Calculated properties

At the DFT-r2SCAN level, VGaSi2 in P-1 shows a volume of the unit cell (48 atoms) of 693.1 Å³.
At the rev-vdW-DF2 level, TaNi6Cd in P4/mmm shows a cell volume V of 99.22 Å³ and a number of atoms in the cell of 8.
At the DFT-HSE06 level, Ca2GeS4 in P21/m shows a unit cell volume of 324.0 Å³, a number of formula units Z of 2 and a volume per atom of 23.14 Å³.
At the optB86b-vdW level, K4Ge(P2S6)2 in C2/c shows a cell volume V of 2118 Å³ and a number of formula units Z of 4.
At the r2SCAN+rVV10 level, C2H6N4S2 in C2/c shows a cell volume V of 1205 Å³, a number of atoms in the cell of 112 and a volume per atom of 10.76 Å³.
At the PET-MAD-S 1.6 (machine-learned potential) level, MgLaAg2Cu2 in P-3m1 shows a unit cell volume of 117.2 Å³ and a number of formula units Z of 1.
According to DFT-PBEsol, MgInAlO4 in R3m has a cell volume V (hexagonal axes) of 234.6 Å³ and a number of atoms in the cell of 21.
According to DFT-r2SCAN, CoPtSi4 in R-3m has a unit cell volume (hexagonal axes) of 254.2 Å³ and a number of atoms in the cell of 18.
At the DFT-PBEsol level, GeSiC2 in P-4m2 shows a cell volume of 44.37 Å³ and a number of formula units Z of 1.
At the DFT-r2SCAN level, Ti2Cr3 in I4/mmm shows a unit cell volume (Z = 2) of 132.7 Å³.
At the EAM (force field) level, PtPd6Cu in Fm-3m shows a volume of the conventional unit cell of 458.6 Å³, a number of formula units Z of 4 and a volume per atom of 14.33 Å³.
At the DFT-HSE06 level, SrFe2O6 in P-31m (remark: not the ground state) shows a volume of the unit cell of 111.6 Å³ and a number of atoms in the cell of 9.
At the DFT-PBEsol level, Cu2GaScTe4 in I-4 shows a unit cell volume of 450.0 Å³ and a number of formula units Z of 2.
According to MACE-MPA-0 (machine-learned potential), IrNi2Cu2 in Imm2 has a volume of the unit cell (Z = 2) of 121.5 Å³ and a volume per atom of 12.15 Å³.
According to DFT-r2SCAN, Cs2BiInCl6 in Fm-3m has a volume of the conventional unit cell (40 atoms) of 1452 Å³ and a volume per atom of 36.30 Å³.
According to DFT-PBEsol, CaAgGa4 in C2/m has a unit cell volume of 462.1 Å³, a number of atoms in the cell of 24 and a volume per atom of 19.25 Å³.
At the GAM level, Hf3ZnP in Cmcm (remark: doubtful: it relaxed to a cell whose proportions differ from the given one's by over 8%) shows a unit cell volume of 381.8 Å³ and a number of formula units Z of 4.
At the DFT-r2SCAN level, Li3Ni4MnO8 in P1 shows a unit cell volume (Z = 1) of 138.2 Å³.
At the DFT-PBEsol level, ZrTaWMo in Pm shows a unit cell volume of 68.79 Å³ and a number of formula units Z of 1.
According to r2SCAN+rVV10, K4Cu3Cl8 in Cmmm has a volume of the unit cell (Z = 2) of 798.6 Å³.
According to MS2, RbBO2 in R-3c has a cell volume (hexagonal axes) of 1160 Å³ and a number of formula units Z of 18.
At the r2SCAN+U level, NiTaO4 in I41md shows a cell volume of 257.5 Å³ and a number of formula units Z of 4.
At the SevenNet-0 (machine-learned potential) level, W2MoGe2Si4 in Fmm2 shows a cell volume of 514.4 Å³, a number of formula units Z of 4 and a volume per atom of 14.29 Å³.
According to DFT-PBEsol, Be in P63/mmc has a volume of the unit cell of 15.71 Å³ and a number of atoms in the cell of 2.
According to r2SCAN+rVV10, PbMgSn2Cl8 in P2/m has a unit-cell volume of 336.7 Å³ and a number of atoms in the cell of 12.
At the DFT-PBEsol level, D03 V3Al shows a conventional cell volume (16 atoms) of 216.5 Å³.
At the SevenNet-l3i5+D3(BJ) (machine-learned potential) level, In6Te4SeS in Cm shows a cell volume (24 atoms) of 698.9 Å³.
According to DFT-PBEsol, PdNiSn4 in P21/c has a cell volume (12 atoms) of 248.6 Å³.
According to r2SCANh, Ca3GaAs3 in Pnma has a unit-cell volume (Z = 4) of 686.6 Å³.
According to rSCAN, Fe3Co2Pt in P-3m1 has a volume of the conventional unit cell (Z = 1) of 74.17 Å³.
At the DFT-r2SCAN level, YAlSi in P-6m2 shows a unit cell volume (Z = 1) of 60.18 Å³.
At the DFT-PBEsol level, Ti3IrO in Cmcm shows a unit cell volume of 262.6 Å³ and a number of atoms in the cell of 20.